Computed values

compound & space group & case & observed & functional & remark & electron effective mass [m_e] \\
\hline
trigonal Ga$_{2}$InN$_{3}$ & P3m1 & - & - & DFT (PBEsol) & - & 0.07 \\
zinc blende boron arsenide & - & - & - & DFT (r2SCAN) & - & 0.28 \\
tetragonal ordered Sc$_{0.25}$In$_{0.25}$Al$_{0.5}$N & P4mm & - & - & MS2 & - & 0.33 \\
orthorhombic lead zirconate & Amm2 & ε$_{biax}$ = -3% in the (001) plane & - & vdW-DF & - & 0.38 \\
orthorhombic GeTi$_{3}$O$_{8}$ & Pmmm & with the lattice vectors of HfTi$_{3}$O$_{8}$ & - & DFT (r2SCAN) & - & 0.53 \\
zinc-blende BP & F-43m & at 10 GPa & BP (zincblende, F-43m) at ambient pressure: electron mass = 0.67 m_e (300 K) & DFT (PBEsol) & - & 0.31 \\
rhombohedral GaGeS & R-3m & - & - & DFT (r2SCAN) & - & 0.17 \\
vacancy-ordered double perovskite cesium hexachlorostannate & - & ε$_{biax}$ = +0.5% in the (001) plane & - & GLLB-SC & - & 0.73 \\
cubic barium chloride & Fm-3m & at 2 GPa & - & PBEsol+D3 & - & 0.37 \\
trigonal Ga$_{2}$AlP$_{2}$As & P3m1 & - & - & r²SCAN+rVV10 & - & 0.37 \\
orthorhombic K$_{2}$NiPt$_{2}$Te$_{4}$ & Fmmm & - & - & r²SCAN+rVV10 & - & 0.45 \\
AlBP2 & P-4m2 & - & - & DFT-LDA & - & 0.43 \\
cubic LaAlO3 & Pm-3m & +3% uniaxial strain along [110], other dimensions held & - & DFT (PBE) & - & 0.58 \\
cubic sodium hexafluoroantimonate & Fm-3m & - & - & DFT (PBEsol) & - & 0.88 \\
tetragonal Na$_{2}$HgO$_{2}$ & I4/mmm & - & - & DFT (r2SCAN) & - & 0.66 \\
rhombohedral ordered Cd$_{0.5}$Zn$_{0.5}$S$_{0.5}$Se$_{0.5}$ & R3m & - & - & DFT (PBE) & - & 0.11 \\
tetragonal Ge$_{2}$SnTiO$_{6}$ & P4/mmm & - & - & revTPSS & - & 0.27 \\
zincite (zinc oxide) & - & - & electron mass = 0.27 m_e (hexagonal, 300 K) & PW91 & - & 0.15 \\
orthorhombic LiZn$_{2}$BO$_{4}$ & Pmn2$_{1}$ & - & - & DFT (r2SCAN) & - & 0.42 \\
zinc blende ZnTe & - & ε$_{biax}$ = -0.5% in the (001) plane & unstrained ZnTe (cubic, F-43m): electron mass = 0.122 m_e & DFT (PBEsol) & - & 0.09 \\
orthorhombic CuBiSCl$_{2}$ & Cmcm & - & - & DFT (r2SCAN) & - & 0.46 \\
Pb2BiNbO6 & Amm2 & -1% uniaxial strain along [001] & - & DFT (PBE) & doubtful: the k-points may have missed a band edge, or a crossing of bands & 0.85 \\
triclinic ordered MgSi$_{0.25}$Ge$_{0.75}$N$_{2}$ & P1 & - & - & DFT (PBEsol) & - & 0.27 \\
MgAl2SiO6 & P-3m1 & - & - & LDA (VWN) & - & 0.46 \\